DFT results

With PBEsol+DMFT, we obtain for ordered RuIn0.2Al0.8 (#123) (lattice parameters set to Fe5InAl4 values) a Sommerfeld parameter γ of 4.084 mJ/(mol K²).

Calculations on Sc2Ru4GaAl (P4/mmm) with r2SCAN yield an energy above the hull (EAH) of 49 meV per atom, a cohesion energy of 5.49 eV/atom, a density of states at the Fermi level of 1.07 per eV per atom, an unenhanced Sommerfeld coefficient γ of 20.08 mJ/(mol K²) and a D_calc of 8.31 g/cm3.

Calculations on ordered YNi2As1.5P0.5 (#115) with r2SCAN yield an energy above the hull (EAH) of 77 meV per atom, a cohesion energy of 4.78 eV/atom, a density of states at the Fermi level of 0.32 per eV per atom, an unenhanced Sommerfeld coefficient γ of 3.80 mJ/(mol K²) and a D_calc of 7.17 g/cm3.

With r2SCAN, we obtain for Ag2Mg2TeO6 (#12) a heat capacity at constant volume (50 K) of 42 J/(mol K), a heat capacity at constant volume (100 K) of 86 J/(mol K), a heat capacity at constant volume (200 K) of 163 J/(mol K), a heat capacity at constant volume (298 K) of 208 J/(mol K), a heat capacity at constant volume (600 K) of 254 J/(mol K) and a heat capacity at constant volume (1000 K) of 266 J/(mol K).

With PBEsol+DMFT, we obtain for MoFe3B4 (#6) a Sommerfeld parameter γ of 70.832 mJ/(mol K²).

Calculations on Ti2Ni2Zn (Immm) with r2SCAN yield an energy above the hull (EAH) of 64 meV per atom, a cohesion energy of 4.36 eV/atom, a density of states at the Fermi level of 1.02 per eV per atom, an unenhanced Sommerfeld coefficient γ of 11.95 mJ/(mol K²) and a D_calc of 6.76 g/cm3.

With PBEsol+DMFT, we obtain for TiRh5 (#65) (ε_[001] = -2%, uniaxial) a Sommerfeld parameter γ of 19.062 mJ/(mol K²).

Calculations on Sc2Co5SnB2 (P4/mbm) with r2SCAN yield an energy above the hull (EAH) of 12 meV per atom, a cohesion energy of 5.15 eV/atom, a density of states at the Fermi level of 0.27 per eV per atom, an unenhanced Sommerfeld coefficient γ of 6.3 mJ/(mol K²), a D_calc of 7.40 g/cm3 and a heat of formation with spin-orbit effects included of -0.414 eV/atom.

Calculations on Sr2Ge2Bi (P4/mbm) with r2SCAN+rVV10 yield an energy above the hull (EAH) of 62 meV per atom, a cohesion energy of 3.61 eV/atom, a density of states at the Fermi level of 0.24 per eV per atom, an unenhanced Sommerfeld coefficient γ of 2.85 mJ/(mol K²), a D_calc of 6.19 g/cm3 and a heat of formation with spin-orbit effects included of -0.697 eV/atom.

With r2SCAN, we obtain for NbVW (#67) an energy above the hull (EAH) of 62 meV per atom, a cohesion energy of 6.38 eV/atom, a density of states at the Fermi level of 0.93 per eV per atom, an unenhanced Sommerfeld coefficient γ of 6.54 mJ/(mol K²), a D_calc of 11.57 g/cm3 and a heat of formation with spin-orbit effects included of -0.012 eV/atom.

With r2SCAN, we obtain for BaPd2Sn (#194) an energy above the hull (EAH) of 25 meV per atom, a cohesion energy of 4.11 eV/atom, a density of states at the Fermi level of 0.58 per eV per atom, an unenhanced Sommerfeld coefficient γ of 5.44 mJ/(mol K²), a D_calc of 7.48 g/cm3 and a heat of formation with spin-orbit effects included of -0.727 eV/atom.

With PET-OMAD-S (machine-learned potential), we obtain for InAl3N3P (#6) a lowest optical-branch frequency at the BZ center (negative for an imaginary mode) of 111.7 1/cm, a mean coefficient of linear thermal expansion at T = 300 K of 4.450 ppm/K, an average Grüneisen parameter at 300 K of 0.827, a Cp at 300 K of 145.44 J/(mol K) and a third-law entropy at 298.15 K of 130.48 J/(mol K).

Calculations on Hf2VN4 (#194) with PET-OMat, harmonic, on a structure that the potential relaxed and DFT didn't yield an ω_upper/ω_lower of the lowest phonon gap (MLIP, 1 if none) of 1, a zero-point energy from a machine-learned potential of 65.8 meV per atom and a harmonic lattice entropy at 298 K from ML force field phonons of 147.0 J/(mol K).

With PBEsol+DMFT, we obtain for YNiHgGe2 (#119) ((001) biaxial strain, ε∥ = +2.25%, ε⊥ = 0) a Sommerfeld parameter γ of 3.995 mJ/(mol K²).

Calculations on KNdSiS4 (#4) with r2SCAN+rVV10 yield a heat capacity at constant volume (50 K) of 46.9 J/(mol K), a heat capacity at constant volume (100 K) of 94.5 J/(mol K), a heat capacity at constant volume (200 K) of 137.2 J/(mol K), a heat capacity at constant volume (298 K) of 154.0 J/(mol K), a heat capacity at constant volume (600 K) of 168.7 J/(mol K) and a heat capacity at constant volume (1000 K) of 172.2 J/(mol K).

With r2SCAN, we obtain for Th2C2S (#15) an energy above the hull (EAH) of 0.0 meV per atom, a cohesion energy of 7.19 eV/atom, a density of states at the Fermi level of 0.35 per eV per atom, an unenhanced Sommerfeld coefficient γ of 4.20 mJ/(mol K²), a D_calc of 9.04 g/cm3 and a heat of formation with spin-orbit effects included of -1.170 eV/atom.

Calculations on SrPdAuAsSb (#129) with PBEsol+DMFT yield a Sommerfeld parameter γ of 3.355 mJ/(mol K²).

Calculations on Y2Pd5Si2 (P4/mmm) with r2SCAN yield an energy above the hull (EAH) of 0.0 meV per atom, a cohesion energy of 5.20 eV/atom, a density of states at the Fermi level of 0.29 per eV per atom, an unenhanced Sommerfeld coefficient γ of 6.21 mJ/(mol K²) and a D_calc of 8.29 g/cm3.

Calculations on Cu6Sn5 with nickel occupying 2 out of 12 copper sites with r2SCAN yield a reaction volume change ΔV/V0 (elements → compound) of -7.30 %, a formation enthalpy ΔHf of -0.0975 eV/atom and a ΔE vs. competing phases of -0.0103 eV/atom.

With r2SCAN, we obtain for Li3AlSiO5 (Pna21) a heat capacity at constant volume (50 K) of 9 J/(mol K), a heat capacity at constant volume (100 K) of 43 J/(mol K), a heat capacity at constant volume (200 K) of 116 J/(mol K), a heat capacity at constant volume (298 K) of 162 J/(mol K), a heat capacity at constant volume (600 K) of 219 J/(mol K) and a heat capacity at constant volume (1000 K) of 238 J/(mol K).

With PBEsol+DMFT, we obtain for ordered W0.5Mo0.5Co4Al (#156) a Sommerfeld parameter γ of 28.836 mJ/(mol K²).

In experiments on GeO2 (P3121), the heat capacity is 12.45 cal/(mol K) (hexagonal, 298.15 K). With r2SCAN, we obtain for α-quartz GeO2 (P3121) a heat capacity at constant volume (50 K) of 9.6 J/(mol K), a heat capacity at constant volume (100 K) of 23.1 J/(mol K), a heat capacity at constant volume (200 K) of 41.1 J/(mol K), a heat capacity at constant volume (298 K) of 52.2 J/(mol K), a heat capacity at constant volume (600 K) of 66.6 J/(mol K) and a heat capacity at constant volume (1000 K) of 71.7 J/(mol K).

With r2SCAN, we obtain for Y3Co2Ge4 (#12) an energy above the hull (EAH) of 84 meV per atom, a cohesion energy of 4.81 eV/atom, a density of states at the Fermi level of 0.36 per eV per atom, an unenhanced Sommerfeld coefficient γ of 7.65 mJ/(mol K²) and a D_calc of 6.37 g/cm3.

Calculations on MgMoNi6 (#123) with r2SCAN yield an energy above the hull (EAH) of 16 meV per atom, a cohesion energy of 4.48 eV/atom, a density of states at the Fermi level of 0.24 per eV per atom, an unenhanced Sommerfeld coefficient γ of 4.48 mJ/(mol K²) and a D_calc of 8.46 g/cm3.

Calculations on YRhTiO5 (#55) with PET-MAD, harmonic, at constant volume, on a structure that the potential relaxed and DFT didn't yield a harmonic heat capacity at 298 K by a learned potential of 150.4 J/(mol K).

With r2SCAN+U, we obtain for BiVO(PO4) (#2) a vibrational entropy S_vib at T = 50 K of 12.8 J/(mol K), a vibrational entropy S_vib at T = 100 K of 40.8 J/(mol K), a vibrational entropy S_vib at T = 200 K of 100.0 J/(mol K), a vibrational entropy S_vib at T = 298 K of 150.4 J/(mol K), a vibrational entropy S_vib at T = 600 K of 263.2 J/(mol K) and a vibrational entropy S_vib at T = 1000 K of 357.6 J/(mol K).

With r2SCAN, we obtain for Ba2InZrO6 (#225) an energy above the hull (EAH) of 67 meV per atom, a cohesion energy of 5.72 eV/atom, a density of states at the Fermi level of 0.56 per eV per atom, an unenhanced Sommerfeld coefficient γ of 13.2 mJ/(mol K²) and a D_calc of 6.35 g/cm3.

With r2SCAN, we obtain for Y8GeP3Se4 (#166) an energy above the hull (EAH) of 0.0 meV per atom, a cohesion energy of 5.52 eV/atom, a density of states at the Fermi level of 0.31 per eV per atom, an unenhanced Sommerfeld coefficient γ of 11.7 mJ/(mol K²) and a D_calc of 5.19 g/cm3.

Calculations on ZrPd5Pt6 (#71) with r2SCAN yield an energy above the hull (EAH) of 11 meV per atom, a cohesion energy of 5.42 eV/atom, a density of states at the Fermi level of 1.15 per eV per atom, an unenhanced Sommerfeld coefficient γ of 32.4 mJ/(mol K²), a D_calc of 16.04 g/cm3 and a heat of formation with spin-orbit effects included of -0.383 eV/atom.

Calculations on Ni7As (#225) with r2SCAN yield an energy above the hull (EAH) of 42 meV per atom, a cohesion energy of 4.48 eV/atom, a density of states at the Fermi level of 0.89 per eV per atom, an unenhanced Sommerfeld coefficient γ of 16.88 mJ/(mol K²) and a D_calc of 9.27 g/cm3.

With r2SCAN, we obtain for ScRhB4 (#65) an energy above the hull (EAH) of 8 meV per atom, a cohesion energy of 6.36 eV/atom, a density of states at the Fermi level of 0.19 per eV per atom, an unenhanced Sommerfeld coefficient γ of 2.64 mJ/(mol K²) and a D_calc of 5.60 g/cm3.

Calculations on Y3Cu4Si2 (#12) with r2SCAN yield an energy above the hull (EAH) of 26 meV per atom, a cohesion energy of 4.69 eV/atom, a density of states at the Fermi level of 0.38 per eV per atom, an unenhanced Sommerfeld coefficient γ of 8.01 mJ/(mol K²) and a D_calc of 5.77 g/cm3.